DFT results

Pr2Al3Ge4 (Cmce) / r2SCAN meta-GGA / dNN(Al–Ge): 2.52 angstrom / dNN(Pr–Ge): 3.11 angstrom
In2NbCl4F2 (C2/m) / r²SCAN+rVV10 / dNN(Nb–F): 1.90 angstrom / dNN(Nb–Cl): 2.46 angstrom / dNN(In–F): 2.94 angstrom
potassium tin selenide (K4Sn3Se8) (Ccce) / r²SCAN+rVV10 / dNN(Sn–Se): 2.49 angstrom / dNN(K–Se): 3.30 angstrom
KMnAsCl6 (P312) / r²SCAN+U+rVV10 / dNN(As–Cl): 2.50 angstrom / dNN(Mn–Cl): 2.53 angstrom / dNN(K–Cl): 3.08 angstrom
C3H7KN8O4 (P-1) / r²SCAN+rVV10 / dNN(O–H): 0.97 angstrom / dNN(N–H): 1.02 angstrom / dNN(C–O): 1.23 angstrom / dNN(O–N): 1.29 angstrom / dNN(C–N): 1.31 angstrom / nearest-neighbour spacing d(N–N): 1.32 angstrom
NaNiHP2O7 (P-1) / r²SCAN+U / dNN(H–O): 1.05 angstrom / dNN(P–O): 1.50 angstrom / dNN(Ni–O): 2.03 angstrom / dNN(Na–O): 2.36 angstrom
zinc iridium chloride (ZnIrCl6) (C2) / r²SCAN+rVV10 / dNN(Ir–Cl): 2.32 angstrom / dNN(Zn–Cl): 2.43 angstrom
HfTi2Zn3 (P4/mmm) / r2SCAN meta-GGA / dNN(Ti–Zn): 2.70 angstrom / dNN(Hf–Zn): 2.84 angstrom